Compound & Space group & Theory & Result \\
\hline
Hf$_2$NiRuSb$_2$ & I$\bar{4}$2d & r²SCAN & average on-site IFC (Hf) 189 N/m; average on-site IFC (Ni) 137 N/m; average on-site IFC (Ru) 240 N/m; average on-site IFC (Sb) 185 N/m \\
Sr2PbO4-type manganese orthogermanate & - & r²SCAN+U & average on-site IFC (Mn) 146 N/m; average on-site IFC (Ge) 394 N/m; average on-site IFC (O) 206 N/m \\
RbNdP4O12 & C2/c & r²SCAN & average on-site IFC (Rb) 32 N/m; average on-site IFC (Nd) 219 N/m; average on-site IFC (P) 1034 N/m; average on-site IFC (O) 386 N/m \\
4H-SnSe2 & P63mc & r²SCAN+rVV10 & average on-site IFC (Sn) 145 N/m; average on-site IFC (Se) 104 N/m \\
Sr$_6$TeSe$_5$ & C2/m & r²SCAN+rVV10 & average on-site IFC (Sr) 74 N/m; average on-site IFC (Te) 87 N/m; average on-site IFC (Se) 71 N/m \\
Cd2Ge2As3P & C2 & r²SCAN+rVV10 & average on-site IFC (Cd) 95 N/m; average on-site IFC (Ge) 187 N/m; average on-site IFC (As) 162 N/m; average on-site IFC (P) 170 N/m \\
Ba$_4$Hf$_3$O$_{10}$ & I4/mmm & r²SCAN & average on-site IFC (Ba) 101 N/m; average on-site IFC (Hf) 364 N/m; average on-site IFC (O) 159 N/m \\
Mg$_6$CoMnO$_8$ & P4/mmm & r²SCAN+U & average on-site IFC (Mg) 170 N/m; average on-site IFC (Co) 207 N/m; average on-site IFC (Mn) 200 N/m; average on-site IFC (O) 180 N/m \\
PdGeTeS$_2$ & C2/m & r²SCAN+rVV10 & average on-site IFC (Pd) 167 N/m; average on-site IFC (Ge) 221 N/m; average on-site IFC (Te) 148 N/m; average on-site IFC (S) 143 N/m \\
CuAsS2 & Pnma & r²SCAN+rVV10 & average on-site IFC (Cu) 82 N/m; average on-site IFC (As) 126 N/m; average on-site IFC (S) 136 N/m \\
strontium nitride fluoride & R$\bar{3}$m & r²SCAN & average on-site IFC (Sr) 110 N/m; average on-site IFC (N) 105 N/m; average on-site IFC (F) 32 N/m \\
CsRbAuSb & P2$_1$/m & r²SCAN+rVV10 & average on-site IFC (Cs) 22 N/m; average on-site IFC (Rb) 26 N/m; average on-site IFC (Au) 77 N/m; average on-site IFC (Sb) 95 N/m \\
La$_3$SiN$_4$F & Pnma & r²SCAN & average on-site IFC (La) 166 N/m; average on-site IFC (Si) 557 N/m; average on-site IFC (N) 218 N/m; average on-site IFC (F) 53 N/m \\
Cu$_2$FeInS$_4$ & I$\bar{4}$2m & r²SCAN & average on-site IFC (Cu) 68 N/m; average on-site IFC (Fe) 158 N/m; average on-site IFC (In) 147 N/m; average on-site IFC (S) 146 N/m \\
niobium(III) oxide & C2/c & r²SCAN & average on-site IFC (Nb) 400 N/m; average on-site IFC (O) 208 N/m \\
LaCu$_2$O$_4$ & C2/c & r²SCAN & average on-site IFC (La) 179 N/m; average on-site IFC (Cu) 297 N/m; average on-site IFC (O) 178 N/m \\
MnFeSbO$_6$ & P4$_2$nm & r²SCAN+U & average on-site IFC (Mn) 425 N/m; average on-site IFC (Fe) 253 N/m; average on-site IFC (Sb) 534 N/m; average on-site IFC (O) 242 N/m \\
Ag$_6$V$_2$O$_5$(AsO$_4$)$_2$ & C2/c & r²SCAN & average on-site IFC (Ag) 60 N/m; average on-site IFC (V) 609 N/m; average on-site IFC (As) 718 N/m; average on-site IFC (O) 231 N/m \\
Tl2Nb3Br9 & C2/m & r²SCAN+rVV10 & average on-site IFC (Tl) 25 N/m; average on-site IFC (Nb) 254 N/m; average on-site IFC (Br) 84 N/m \\
Li$_4$Sm$_3$Ge$_4$ & Immm & r²SCAN & average on-site IFC (Li) 60 N/m; average on-site IFC (Sm) 98 N/m; average on-site IFC (Ge) 94 N/m \\
FePd2O6 & P-31m & r²SCAN+rVV10 & average on-site IFC (Fe) 282 N/m; average on-site IFC (Pd) 582 N/m; average on-site IFC (O) 216 N/m \\
BaPtF & R$\bar{3}$m & r²SCAN & average on-site IFC (Ba) 80 N/m; average on-site IFC (Pt) 199 N/m; average on-site IFC (F) 45 N/m \\
barium bismuth niobate & Cmc2$_1$ & r²SCAN & average on-site IFC (Ba) 146 N/m; average on-site IFC (Bi) 197 N/m; average on-site IFC (Nb) 476 N/m; average on-site IFC (O) 181 N/m \\
BiPtAlO$_6$ & P$\bar{3}$1c & r²SCAN & average on-site IFC (Bi) 305 N/m; average on-site IFC (Pt) 728 N/m; average on-site IFC (Al) 279 N/m; average on-site IFC (O) 230 N/m \\